Computed values

compound & symmetry & theory & result \\
\hline
Zn$_{14}$Au$_3$Na$_2$ & R$\bar{3}$m & r2SCAN & unit-cell volume (hexagonal axes, Z = 3) 934.2 Å³; volume per atom 16.39 Å³ \\
Ru2Pd3Sb5 & I4/mmm & r2SCAN+rVV10 & unit cell volume 385.8 Å³; number of atoms in the cell 20 \\
Li5Ga2Al3S10 & C2 & PBE & unit cell volume 807.6 Å³; number of atoms in the cell 40 \\
In$_2$Mn$_7$O$_6$ & C2/m & PBEsol & unit cell volume 359.4 Å³; number of formula units Z 2 \\
Cu$_2$LaLi$_2$Si$_2$ & R$\bar{3}$m & r2SCAN & cell volume (hexagonal axes, 21 atoms) 364.6 Å³; volume per atom 17.36 Å³ \\
filled skutterudite Ru$_4$CeSb$_{12}$ & - & r2SCANh & cell volume V 803.4 Å³; number of formula units Z 2 \\
HfTiCN & Pm & MACE-MPA-0 (machine-learned potential) & unit cell volume (16 atoms) 176.9 Å³ \\
AlAgPtMo & F$\bar{4}$3m & LDA & volume of the conventional unit cell (Z = 4) 240.1 Å³ \\
IrY$_4$I$_5$ & C2/m & r2SCAN+rVV10 & unit cell volume (20 atoms) 677.6 Å³ \\
In$_4$ClF$_3$ & R3 & r2SCAN+rVV10 & cell volume V (hexagonal axes) 1645 Å³; number of atoms in the cell 72 \\
potassium cadmium trichloride (KCdCl$_3$) & Pm$\bar{3}$m & PBE & cell volume V (5 atoms) 145.5 Å³ \\
ZrNiF$_6$ & R$\bar{3}$ & SevenNet-0 (machine-learned potential) & cell volume (hexagonal axes) 401.5 Å³; number of formula units Z 3 \\
RuCoO$_4$ & I4$_1$md & r2SCAN+U & unit cell volume 230.2 Å³; number of atoms in the cell 24 \\
scheelite-type barium molybdate & I4$_1$/a & PET-OMAD-S (machine-learned potential) & unit cell volume 394.9 Å³; number of formula units Z 4; volume per atom 16.45 Å³ \\
CaSO$_4$·2H$_2$O & C2/c & r2SCAN+rVV10 & conventional cell volume (48 atoms) 478.1 Å³ \\
Al$_4$InSb$_4$P & Cm & r2SCAN & unit cell volume 567.3 Å³; number of atoms in the cell 20 \\
Ca3SeC3 & P-6m2 & rev-vdW-DF2 & volume of the unit cell (7 atoms) 132.7 Å³ \\
chlorine pentafluoride (ClF$_5$) & I4 & r2SCAN & unit cell volume (Z = 2) 174.8 Å³ \\
ordered CsGe$_{0.25}$Si$_{0.75}$ & Cc & r2SCAN & unit cell volume (32 atoms) 1282 Å³ \\
AlHg$_2$ & P6$_3$mc & r2SCAN & volume of the unit cell 136.8 Å³; number of atoms in the cell 6 \\
half-Heusler IrHfAs & F$\bar{4}$3m & PBEsol & cell volume V 224.9 Å³; number of atoms in the cell 12; volume per atom 18.74 Å³ \\
AlCuCs$_2$F$_6$ & Fm$\bar{3}$m & r2SCAN & unit cell volume 616.0 Å³; number of atoms in the cell 40 \\
B11 AuTi & P4/nmm & r2SCAN & unit cell volume 67.31 Å³; number of formula units Z 2 \\
Ga2GeSe & I-42d & HSE06 & unit cell volume (16 atoms) 384.4 Å³ \\
In$_2$AgAsSe$_2$ & I$\bar{4}$m2 & HSE06 & cell volume V (Z = 2) 340.1 Å³ \\
Sn$_4$CdS$_5$ & I4/mmm & vdW-DF-C09 & unit cell volume 473.5 Å³; number of formula units Z 2 \\
ScZrRuIr & Imm2 & PBEsol & cell volume 132.6 Å³; number of formula units Z 2 \\
copper antimony ditelluride (CuSbTe$_2$) & R$\bar{3}$m & PBEsol & conventional cell volume (hexagonal axes) 294.4 Å³; number of formula units Z 3 \\
IrSbSe$_4$ & P$\bar{1}$ & r2SCAN+rVV10 & cell volume 283.6 Å³; number of atoms in the cell 12 \\
CsCl-type terbium monotelluride & - & PBE & volume of the conventional unit cell 54.56 Å³; number of atoms in the cell 2 \\
PtPdRu$_2$O$_8$ & Immm & PBEsol & cell volume V (24 atoms) 253.1 Å³; volume per atom 10.55 Å³ \\
CoTl$_2$LiCl$_6$ & Fm$\bar{3}$m & r2SCAN+rVV10 & cell volume V (Z = 4) 882.4 Å³ \\